Calculated properties

compound; space group; theory; remark; result
LiSiBO4; #82; r2SCAN + spin-orbit coupling; -; "valence spin splitting 0.00 meV; conduction spin splitting 0.00 meV"
CaGeS2; #26; r2SCAN; -; "electron Frohlich coupling 0.850; electron polaron binding 26 meV; electron polaron mass 0.35 m_e; hole Frohlich coupling 1.30; hole polaron binding 40 meV; hole polaron mass 0.85 m_e"
CsNaLiH3; #63; r2SCAN shifted to the HSE06 gap; -; "refractive index at 589 nm (along a) 1.81; refractive index at 589 nm (along b) 1.81; refractive index at 589 nm (along c) 1.82"
BaAuGa2Si; #107; PBEsol; without LO-TO splitting; top optical phonon 275 cm-1